First-principles data

Cs<sub>6</sub>CdIn<sub>6</sub>Sn<sub>6</sub> [R-3], (11-20) surface / r²SCAN (remark: may be polar) / surface energy γ: 0.23 J/m²
Y3RhIr2Ga2Sn [Amm2] / r²SCAN / DOS at E<sub>F</sub>: 0.55 per eV per atom
Mo<sub>2</sub>Al<sub>8</sub>Si [C2/m] / r²SCAN / average QTAIM charge of Mo: -2.59 e / average QTAIM charge of Al: 0.72 e / average QTAIM charge of Si: -0.59 e
AuSbSe<sub>2</sub> [R-3m] / GAM / calculated E<sub>gap</sub>: 0.00 eV
MgPd<sub>4</sub>Sn [C2/m] / r²SCAN / principal component of the electric field gradient at the magnesium site: 0.77 ×10²¹ V/m² / magnesium electric field gradient (EFG) asymmetry parameter: 0.75 / absolute value of eQV_zz/h at the magnesium nucleus: 3.73 MHz / position of the highest-frequency peak in the magnesium NQR spectrum: 1.03 MHz / principal component of the electric field gradient at the tin site: -1.54 ×10²¹ V/m² / tin electric field gradient (EFG) asymmetry parameter: 0.97
ZnHg2SSe2 [Cmc21] / MACE-MPA-0 (machine-learned potential) / volume per atom: 26.9 Å³ per atom
2L-MnGeTe<sub>3</sub> / r²SCAN+rVV10 (remark: this method failed a lab check: work of separation) / interfacial work of separation: 0.329 J/m²
Nb5Si3P [P63/mcm] / r²SCAN (remark: metallic, and in good metals electrons carry most of the heat) / K/G: 2.29 / longitudinal sound velocity v<sub>L</sub>: 6.66 km s⁻¹ / S-wave velocity V<sub>S</sub>: 3.50 km s⁻¹ / v<sub>m</sub>: 3.91 km s⁻¹ / T<sub>Debye</sub>: 466 K / lower limit of lattice thermal conductivity: 1.2 W/(m·K)
Sr2YbTaO6 [P21/c], at 300 K / r²SCAN / median free path ℓ of the phonons that carry heat: 26 nm / median velocity of the phonons responsible for heat conduction: 2.7 km s⁻¹ / median lifetime of heat-carrying phonons: 10 ps
ScHf<sub>2</sub>TiP<sub>4</sub> [P2/m] / r²SCAN / principal component of the electric field gradient at the scandium site: -0.26 ×10²¹ V/m² / scandium electric field gradient (EFG) asymmetry parameter: 0.63 / absolute value of eQV_zz/h at the scandium nucleus: 1.39 MHz / position of the highest-frequency peak in the scandium NQR spectrum: 0.285 MHz / principal component of the electric field gradient at the titanium site: -0.81 ×10²¹ V/m² / titanium electric field gradient (EFG) asymmetry parameter: 0.01
LaNiZn [Pnma] / r²SCAN / DOS at E<sub>F</sub>: 0.69 per eV per atom
La6Mg2CoN [I4/m] / r²SCAN / La 5d electron count per atom (filled states): 2.2 / barycentre of the filled part of the La 5d band referenced to the Fermi energy: -1.31 eV / La 4f electron count per atom (filled states): 0.2 / barycentre of the filled part of the La 4f band referenced to the Fermi energy: -1.32 eV / Co 3d electron count per atom (filled states): 8.0 / barycentre of the filled part of the Co 3d band referenced to the Fermi energy: -1.72 eV
CsAgScCl<sub>6</sub> [C2] / r²SCAN+rVV10 / mean Bader atomic volume of cesium: 38.9 Å^3 / mean Bader atomic volume of silver: 16.9 Å^3 / mean Bader atomic volume of scandium: 9.7 Å^3 / mean Bader atomic volume of chlorine: 32.3 Å^3
BaAu<sub>3</sub>Al<sub>2</sub> [Cmcm] / r²SCAN / Drude plasma energy ħΩ_p: 3.48 eV / Fermi-surface rms average of v<sub>F</sub>: 4.77 ×10⁵ m/s / electrical resistivity times electron MFP: 21.3 ×10⁻¹⁶ Ω m² / smallest intraband plasma frequency: 2.86 eV / maximum plasma frequency: 3.76 eV / product of bulk resistivity and mean free path (ρ<sub>0λ</sub>) along the optimal axis: 17.4 ×10⁻¹⁶ Ω m²
Sr3Ga2Ge4 [C2/m] / r²SCAN / Ge 4p electron count per atom (filled states): 3.2 / barycentre of the filled part of the Ge 4p band referenced to the Fermi energy: -2.91 eV
Pr6Si4S17 [P-1] / r²SCAN / distance between the nearest silicon and sulfur atoms: 2.09 angstrom / distance between the nearest praseodymium and sulfur atoms: 2.79 angstrom
ScAl<sub>3</sub>N<sub>4</sub> [R3m], temperature: 300, grain: 20 / Boltzmann equation in PET-MAD, on a structure that the potential relaxed and DFT didn't / directionally averaged lattice contribution to the thermal conductivity at 300 K (MLFF + BTE): 68.62 W/(m·K) / MLIP-BTE lattice thermal conductivity κ<sub>L</sub> in the best-conducting direction at 300 K: 83.55 W/(m·K) / κ<sub>L</sub> along the lowest-κ direction at 300 K (MLIP, BTE): 38.77 W/(m·K) / MLIP-based Boltzmann-transport lattice thermal conductivity anisotropy (highest/lowest direction) at 300 K: 2.16 / MLIP-BTE average κ<sub>lat</sub> at 300 K with no isotope scattering: 68.68 W/(m·K) / average phonon linewidth-to-frequency ratio at 300 K from the Boltzmann transport equation with a machine-learned interatomic potential: 0.30 %
Nb<sub>4</sub>FeP [I422], (001) surface / r²SCAN / surface energy γ: 2.48 J/m²
junction between Hg<sub>x</sub>Zn<sub>1−x</sub>Se (x = 0.4375) and Cd<sub>0.875</sub>Mg<sub>0.125</sub>S<sub>0.8125</sub>Te<sub>0.1875</sub>, pseudomorphic on InP(001) / HSE06+SOC / E<sub>c</sub>(second layer) - E<sub>c</sub>(first layer): 0.445 eV / E<sub>v</sub>(first layer) - E<sub>v</sub>(second layer): 0.335 eV / calculated E<sub>g</sub>(first layer): 0.986 eV / calculated E<sub>g</sub>(second layer): 1.766 eV
rhombohedral Mn<sub>5</sub>Al<sub>8</sub> / r²SCAN / fractional change in magnetic moment per fractional change in volume: 1.34 / hydrostatic bulk modulus: 86.5 GPa
LiSiB<sub>6</sub> [Cmce] / HSE06 / calculated lowest direct bandgap: 2.90 eV / calculated band gap in the presence of spin-orbit coupling: 2.36 eV
KIn<sub>5</sub>S<sub>8</sub> [C2/m] / r²SCAN / volume per atom: 24.0 Å³ per atom
BiInO<sub>4</sub> [P2/c] / r²SCAN shifted to the HSE06 gap / n (λ = 589 nm, E at 37° to a): 2.27 / refractive index along the b axis at 589 nm: 2.54 / refractive index (589 nm, 39° from c): 2.54
PdSiS [Pca21] / r²SCAN / heat of formation: -0.57 eV per atom